Formula	Symmetry	Case	Functional	Remark	Result
Na3Ca3P2Sb	#189	with the lattice vectors of Na3Sr3P2Sb	r²SCAN	-	min. optical phonon freq. at Γ (imag. as negative) -25.35 cm-1
Ba3ZrTi2O9	#25	(010) biaxial strain, ε = +1%	LDA	doubtful	directional harmonic mean hole mass ⟨1/m_h*⟩⁻¹ 1.281 m0
ZnHgTe2	P3m1	-3% biaxial strain in the (11-20) plane	Stillinger-Weber (force field)	-	min. optical phonon freq. at Γ (imag. as negative) 29.70 cm-1
ScZrAs	#129	-	r²SCAN	-	product of resistivity and electron mean free path along the least favourable axis 34.6 ×10⁻¹⁶ Ω m²
ScIrSn	P4/nmm	Zr substituting for Sc, 1 in 8	HSEsol	doubtful: the average over energy may be far from the value at the Fermi level itself, and can even change the other way	DOS within ~0.4 eV of E_F 0.250 states/eV per atom
Ba3Fe2TeO9	#186	-	r²SCAN+U	-	absolute local spin moment on Fe including SOC 3.82 μ_B
Sn4SSe3	#166	-	PET-OMAD-S (machine-learned potential)	-	min. optical phonon freq. at Γ (imag. as negative) 26.63 cm-1
Nb(110) coating on N-terminated Ta2N(11−21)	-	-	r²SCAN+rVV10	-	work of interfacial separation per unit area 3.89 J/m²; work of adhesion (capped at twice the metal surface energy) 3.89 J/m²; wetting angle 55 deg; vertical distance across the interface 1.32 Å
Ti3Ta4SiC4	#156	neutral Ta-on-Ti antisite defect (site 3 of 3), supercell of 48 atoms	optPBE-vdW	-	DOS within ~0.4 eV of E_F 0.502 states/eV per atom
Y2CoGeO6	#14	-	r²SCAN+U	-	E(VB) − E(VB−1) in the spin channel of the valence-band maximum 0.03 eV
C5H9N5S	#14	-	r²SCAN+rVV10	-	energy spacing of the two uppermost valence bands 0.00 eV
TiNb2C3	Immm	-	r²SCAN+DMFT at 600 K with a fixed double counting, paramagnetic	-	charge gap of the paramagnetic DMFT solution 0.0 eV; DMFT mass enhancement 1.06; maximum root-mean-square z component of the instantaneous local moment in DMFT 1.63 μ_B; largest dynamically screened local magnetic moment along a single axis in the paramagnetic phase (DMFT) 0.06 μ_B
RuAl3	#136	(110) surface	r²SCAN	-	γ_surf 1.80 J/m²
Na3Sr3P2Sb	P-62m	-	r²SCAN	-	min. optical phonon freq. at Γ (imag. as negative) 76.11 cm-1; average high-frequency dielectric constant 7.193; static refractive index n(0) averaged over directions 2.682
Ge/GaAsSb (18.75% Sb) interface grown on Ge(110)	-	-	HSE06 + spin-orbit coupling	-	valence-band edge of Ge above that of GaAs0.8125Sb0.1875 0.268 eV; calculated bandgap of Ge 0.716 eV; calculated bandgap of GaAs0.8125Sb0.1875 1.043 eV
I4_1md TaAs(103) contact on P2_1/m Bi2In4S9(100)	-	-	r²SCAN+rVV10 with HSE06 band edges	this method failed a lab check: a barrier's change between two metals on one substrate	Schottky barrier to the valence band 2.07 eV